DFT results

Crystal & Symmetry & Functional & Result \\
\hline
CaMn3O6 & R3 & r²SCAN & conventional cell volume (hexagonal axes, 30 atoms) 319.5 Å³; volume per atom 10.65 Å³ \\
Sr & Fm-3m & vdW-DF-cx & unit cell volume 208.6 Å³; number of atoms in the cell 4 \\
Au2Br2Cl2Hg & C2 & r²SCAN & volume of the unit cell (Z = 2) 406.1 Å³ \\
AgCuZr4 & P4/mmm & OFR2 & volume of the unit cell 119.2 Å³; number of atoms in the cell 6; volume per atom 19.86 Å³ \\
Pd5Se4 & P21/c & PET-OMAD-S (machine-learned potential) & volume of the conventional unit cell (Z = 2) 327.9 Å³ \\
fcc HPd & - & PBE0 & unit cell volume 68.56 Å³; number of atoms in the cell 8; volume per atom 8.570 Å³ \\
C7H5ClN4 & P-1 & r²SCAN+rVV10 & volume of the unit cell 369.2 Å³; number of formula units Z 2 \\
CuZn2AlTe4 & Fmm2 & HSE & cell volume 909.6 Å³; number of formula units Z 4 \\